## monoclinic H$_{2}$CdF$_{4}$ [No. 12]
rev-vdW-DF2 results
cell volume V: 152.3 Å³
number of formula units Z: 2

## monoclinic Ba$_{3}$TiMo$_{2}$O$_{9}$ [No. 5]
r²SCAN+U results
cell volume V (Z = 2): 400.2 Å³
volume per atom: 13.34 Å³